compound & space group & functional & thermal expansion at 300 K (a) [ppm/K] & thermal expansion at 300 K (b) [ppm/K] & thermal expansion at 300 K (c) [ppm/K] \\
\hline
pekovite (SrSi$_2$B$_2$O$_8$) & - & r2SCAN meta-GGA & 6.6 & 4.9 & 2.3 \\
ordered GeTe$_{0.25}$Se$_{0.75}$ & R3m & r²SCAN+rVV10 & 17.9 & 17.9 & -1.1 \\